Within r2SCAN+rVV10, C$_{14}$H$_{12}$Br$_2$CoO$_6$ (space group #15) is found to have a net moment per formula unit of 3.00 μB. CsTbMnS3 (space group Cmcm, #63) was studied in r2SCAN+rVV10 (remark: 4f moments left out), where its total magnetic moment per formula unit equals 0.00 μB. K2PuCl6 (space group C2/m) was studied in TASK, where its magnetic moment equals 4.00 μB per formula unit. Within DFT-r2SCAN, CaMn3Al9 (space group C2/m) is found to have a magnetic moment of 0.00 μB/formula unit.